{"formula": "hexagonal InSc₂S", "sg": "P6₃/mmc", "xc": "r2SCAN+rVV10", "a* − b*": -13}